Simulation summary

Crystal & Space group & Case & Functional & Result \\
\hline
VFe$_4$Ni$_3$ & Immm & - & DFT (r2SCAN) & permittivity at 633 nm (ε1) -4.9; permittivity at 633 nm (ε2) 41 \\
SrMgAg$_4$Al$_2$ & R$\bar{3}$m & - & DFT (r2SCAN) & unscreened plasma energy of free electrons 6.27 eV; least unscreened plasma energy over polarisations 4.80 eV; lowest plasmon 8.52 eV; plasmonic quality −ε1/ε2 at 633 nm 1.4; sunlight absorbed by an opaque piece 25 %; daylight through a 10 nm film 41 % \\
BaSF & C2/m & vacant S site, growth conditions giving the lowest defect formation energy & r2SCAN with HSE06 band edges & formation energy with Fermi level in mid gap 0.76 eV \\
Mn2PtGa & P4/mmm & - & DFT (r2SCAN) & mean Bader basin volume (Mn) 11.5 Å³; mean Bader basin volume (Pt) 21.3 Å³; mean Bader basin volume (Ga) 14.0 Å³ \\
Cr(C$_3$H$_6$O)$_2$(SCN)$_2$ & P$\bar{1}$ & - & r2SCAN+rVV10 & mean spins with what they induce (Cr) 4 μB \\
SrCu$_9$Zn$_2$ & I4$_1$/amd & - & DFT-PBEsol & bulk modulus 113 GPa \\
Ca$_3$Au$_2$Bi$_3$ & Cmcm & - & r2SCAN+rVV10 & plasma frequency 2.77 eV; rms Fermi velocity 5.03 ×10⁵ m/s; resistivity times mean free path 33.8 ×10⁻¹⁶ Ω m²; lowest plasma frequency 2.74 eV; highest plasma frequency 2.79 eV; resistivity times mean free path along best axis 30.8 ×10⁻¹⁶ Ω m² \\
Li$_7$TaO$_6$ & R3 & - & DFT (r2SCAN) & bulk modulus 103 GPa \\
ZrAuIn & F-43m & - & DFT (r2SCAN) & shear modulus 55.9 GPa; Young's modulus 145 GPa; Poisson ratio 0.30; density 9.90 g/cm³; hydrostatic bulk modulus 119 GPa; universal anisotropy index 0.16 \\
Mg2Rh2PdZn5 & P4/mbm & - & DFT (r2SCAN) & reflectance (450 nm) 43 %; reflectance (550 nm) 53 %; reflectance (633 nm) 57 %; reflectance (650 nm) 58 % \\
NdMg$_2$ & Fd$\bar{3}$m & - & DFT (r2SCAN) & reflectance (450 nm) 56 %; reflectance (550 nm) 50 %; reflectance (633 nm) 56 %; reflectance (650 nm) 58 % \\
MnNi2Cu & P4/mmm & - & DFT (r2SCAN) & width of hyperbolic range 0.00 eV; mean interband ε2 from 800 to 2500 nm 23 \\